At the r2SCAN level, Li4CuAuSb2 [P-4m2] shows a formation energy from the elements of -0.53 eV per atom.

According to r2SCAN+rVV10, Y2AlInBr8 [P-1] has a formation energy from the elements of -1.73 eV per atom.